Calculated properties

crystal & symmetry & method & incompressibility K [GPa] \\
\hline
Bi5Ge2O12 & C2/m, No. 12 & r²SCAN & 106 \\
Rh4NiLa2Sb3 & P-4m2, No. 115 & r²SCAN & 126 \\
InAuS2 & R-3m, No. 166 & r²SCAN & 58.8 \\
VLa2N2 & C2/m, No. 12 & r²SCAN & 80.5 \\
PtSr6Ba2 & Fm-3m, No. 225 & r²SCAN & 12.5 \\
NiCoLa3 & C2/m, No. 12 & r²SCAN & 31.9 \\
InPt2La5 & I4/mcm, No. 140 & r²SCAN & 48.1 \\
Ba9Nb2OCN10 & P-1, No. 2 & r²SCAN & 59.5 \\
RuIr3Cu2B3 & Amm2 & r²SCAN & 258 \\
ZnSm2BaO5 & Pnma, No. 62 & r²SCAN & 132 \\
In5Sc4Ca & P4/mmm, No. 123 & r²SCAN & 61.1 \\
Rh3Sm2Ge5 & Ibam, No. 72 & r²SCAN & 132 \\
La6SiN4 & Cmcm, No. 63 & r²SCAN & 86.7 \\
Ru3IrO8 & Immm & r²SCAN & 259 \\
Ca2Si5N8 & P21 & r²SCAN & 143 \\
Ti4SnO10 & P-1 & r²SCAN & 195 \\